Calculations on the (11-20) surface of CoPt2Ni in R-3m (6.7 Å film) with vdW-DF-cx yield a net magnetic moment of 0.85 μB per atom.
With DFT (r2SCAN), we obtain for monoclinic intermetallic Sc4PdGa in No. 8 a net magnetic moment of 0.27 μB per atom.
With DFT (r2SCAN), we obtain for tetragonal barium lanthanum platinum oxide (BaLa2PtO5) in No. 127 a net magnetic moment of 0.00 μB per atom.
Calculations on tetragonal Fe9Se4S4 in No. 139 with SOGGA (remark: doubtful) yield a net magnetic moment of 0.53 μB per atom.
Calculations on monoclinic PbOsP2O8 in No. 12 with DFT (r2SCAN) yield a net magnetic moment of 0.00 μB per atom.
With rMS-RPBEl, we obtain for the cubic intermetallic CrIr3 (3 1 1) surface in No. 221 (d_slab = 6.8 Å) a net magnetic moment of 0.55 μB per atom.
Calculations on trigonal vanadium selenide (VSe2) in No. 164 (magnetic moments reversed on every other (10-10) plane) with rev-vdW-DF2 (remark: doubtful) yield a net magnetic moment of 0.00 μB per atom.
With DFT (r2SCAN), we obtain for monoclinic barium hafnium tantalum oxide (Ba3HfTa4O15) in No. 7 a net magnetic moment of 0.00 μB per atom.